DFT results

formula; symmetry; case; theory; result
AgMgMnCl6; P-31c; -; r2SCAN+U; "energy above hull 23 meV/atom; states at Fermi level 0.24 per eV per atom; unenhanced Sommerfeld coefficient 5.04 mJ/(mol K²); density 3.31 g/cm³"
Sr4AgN; P21/c, No. 14; -; r²SCAN; "energy above hull 106 meV/atom; cohesive energy 2.81 eV/atom; states at Fermi level 0.51 per eV per atom; unenhanced Sommerfeld coefficient 7.14 mJ/(mol K²); density 3.61 g/cm³"
Ti4CrRu3; P4/mmm, No. 123; -; r²SCAN; "energy above hull 23 meV/atom; cohesive energy 5.76 eV/atom; states at Fermi level 0.51 per eV per atom; unenhanced Sommerfeld coefficient 9.60 mJ/(mol K²); density 7.87 g/cm³"
L21 NbCo2Al; -; (110)-oriented surface, film 6.3 angstroms in thickness; PBEsol+DMFT; electronic heat capacity coefficient γ 13.876 mJ/(mol K²)